First-principles data

| Crystal | Space group | Case | Method | Remark | ZPL of the conduction-band-to-defect transition (initial charge state +2) [eV] | Relaxation energy E<sub>rel</sub> (electron capture, initial charge +2) [eV] | Average phonon energy for electron capture in charge state +2 [meV] | Lower-bound Huang-Rhys factor for capture of an electron by the defect with charge +2 | Classical electron capture barrier for charge state +2 [eV] | Emission peak energy for radiative electron capture in charge state +2 [eV] |
|---|---|---|---|---|---|---|---|---|---|---|
| BaSr2As2 | P-3m1 | As vacancy | r²SCAN+rVV10 with HSE06 band edges | further charges may be stable | 1.05 | 0.27 | 15 | 17.9 | 0.57 | 0.78 |